Calculated properties

Crystal & Functional & Remark & Result \\
\hline
amorphous B74N26 at 2.911 g/cm³ & r2SCAN+rVV10 & a learned potential made the glass; this method failed its lab check; its conductivities tend to be low & k_AF (T = 600 K) 2.92 W/mK \\
a-Si23.1Ba15.4O61.5 & r2SCAN+rVV10 & a learned potential made the glass; this method failed its lab check; its conductivities tend to be low & k_AF (T = 100 K) 0.310 W/mK; k_AF (T = 150 K) 0.389 W/mK; k_AF (T = 200 K) 0.443 W/mK; k_AF (T = 250 K) 0.483 W/mK; k_AF (T = 400 K) 0.556 W/mK; k_AF (T = 500 K) 0.583 W/mK \\
a-Zn25.9Sn10.7Mg8O55.4 & r2SCAN+rVV10 & a learned potential made the glass; this method failed its lab check; its conductivities tend to be low & k_AF (T = 600 K) 0.905 W/mK \\
amorphous As5Se63Te32 & r2SCAN+rVV10 & a learned potential made the glass; this method failed its lab check; its conductivities tend to be low & k_AF (T = 600 K) 0.142 W/mK \\
a-Hf11.7Ti11.7Zr10O66.7 & r2SCAN+rVV10 & a learned potential made the glass; this method failed its lab check; its conductivities tend to be low & k_AF (T = 100 K) 0.421 W/mK; k_AF (T = 150 K) 0.607 W/mK; k_AF (T = 200 K) 0.747 W/mK; k_AF (T = 250 K) 0.849 W/mK; k_AF (T = 400 K) 1.02 W/mK; k_AF (T = 500 K) 1.07 W/mK \\
a-GeTeS (atomic ratio Ge:Te:S = 18:52:30) & r2SCAN+rVV10 & a learned potential made the glass; the alloy has partly unmixed; this method failed its lab check; its conductivities tend to be low & k_AF (T = 600 K) 0.135 W/mK \\
a-Hf26.7Al8O65.3 & r2SCAN+rVV10 & a learned potential made the glass; this method failed its lab check; its conductivities tend to be low & k_AF (T = 100 K) 0.387 W/mK; k_AF (T = 150 K) 0.548 W/mK; k_AF (T = 200 K) 0.677 W/mK; k_AF (T = 250 K) 0.774 W/mK; k_AF (T = 400 K) 0.936 W/mK; k_AF (T = 500 K) 0.988 W/mK \\
amorphous In43Zn39Sn18 oxide & r2SCAN+rVV10 & a learned potential made the glass; this method failed its lab check; its conductivities tend to be low & k_AF (T = 100 K) 0.445 W/mK; k_AF (T = 150 K) 0.579 W/mK; k_AF (T = 200 K) 0.671 W/mK; k_AF (T = 250 K) 0.733 W/mK; k_AF (T = 400 K) 0.828 W/mK; k_AF (T = 500 K) 0.855 W/mK \\
a-SiC1.778 (2.043 g/cm3) & r2SCAN+rVV10 & a learned potential made the glass; this method failed its lab check; its conductivities tend to be low & k_AF (T = 100 K) 0.369 W/mK; k_AF (T = 150 K) 0.562 W/mK; k_AF (T = 200 K) 0.699 W/mK; k_AF (T = 250 K) 0.794 W/mK; k_AF (T = 400 K) 0.944 W/mK; k_AF (T = 500 K) 0.992 W/mK \\
a-GeAsSe (atomic ratio Ge:As:Se = 13:38:49) & r2SCAN+rVV10 & a learned potential made the glass; this method failed its lab check; its conductivities tend to be low & k_AF (T = 600 K) 0.156 W/mK \\
a-GeAsTeSe (atomic ratio Ge:As:Te:Se = 24:30:26:20) & r2SCAN+rVV10 & a learned potential made the glass; this method failed its lab check; its conductivities tend to be low & k_AF (T = 600 K) 0.147 W/mK \\
a-Bi19.3W6Nb4Ta4O66.8 & r2SCAN+rVV10 & a learned potential made the glass; this method failed its lab check; its conductivities tend to be low & k_AF (T = 600 K) 0.585 W/mK \\